Computed values

[r2SCAN] Ba2PdAuAl4 (Amm2): plasma frequency = 3.77 eV, rms Fermi velocity = 5.23 ×10⁵ m/s, resistivity times mean free path = 19.3 ×10⁻¹⁶ Ω m², lowest plasma frequency = 2.84 eV, highest plasma frequency = 4.38 eV, resistivity times mean free path along best axis = 14.7 ×10⁻¹⁶ Ω m²
[r2SCAN] Ba6Sn2Ge (P-62m, hexagonal): sunlight absorbed by an opaque piece = 54 %, daylight through a 10 nm film = 32 %, width of hyperbolic range = 0.00 eV, mean interband ε2 from 800 to 2500 nm = 12
[PET-MAD-S 1.6 (machine-learned potential)] TiNbMo2 (F-43m, cubic), neutral Nb antisite on the Ti site (Nb_Ti), 32-site supercell, all Δμ = 0 relative to the elemental phases: formation energy = 0.18 eV
[r2SCAN+rVV10] Bi2Te2.267Se0.733 (R-3m, rhombohedral), configurationally random alloy: volume = 33.6 Å³ per atom